DFT results

crystal, symmetry, case, method, result
Ca5Au2Ge, I4/mcm, -, r2SCAN meta-GGA, real part of the dielectric function at 633 nm -2.9; imaginary part of the relative permittivity at 633 nm 16
ordered Hg₀.₂₅Mg₀.₇₅Te, "Amm2, orthorhombic", -1% strain applied along the [001] axis, HSE06 hybrid DFT, theoretical VBM–CBM gap 1.73 eV
IrSBr, Pmmn, -, r2SCAN+rVV10, in-plane electron mass 0.14 mₑ; m*_DOS (electrons) 2.2 mₑ; effective conduction band density of states (300 K) 8.2e+19 cm⁻³; splitting between the lowest and second-lowest conduction bands 0.00 eV; valence-band hole effective mass 0.19 mₑ; in-plane effective mass of holes 0.14 mₑ
BaAgFeF₇, "Cc, monoclinic", -, r2SCAN+U, elastic constant C11 101 GPa; elastic constant C12 28.5 GPa; elastic constant C13 26.6 GPa; elastic constant C22 70.2 GPa; elastic constant C23 42.7 GPa; elastic constant C33 51.8 GPa